First-principles data

Q: What does r²SCAN give for terbium calcium oxyborate [Cm, monoclinic]?
A: The n for E ∥ (θ = 27° from z, φ = 180° from x) is 1.719, the refractive index nb (E ∥ b) is 1.748 and the n for E ∥ (θ = 63° from z, φ = 0° from x) is 1.756.

Q: What does r2SCAN and r2SCAN+rVV10 give for FeTa2S6 [Cm]?
A: The refractive index with the optical electric field parallel to the z axis is 2.497, the refractive index nb (E ∥ b) is 3.806 and the refractive index na (E ∥ a) is 3.810.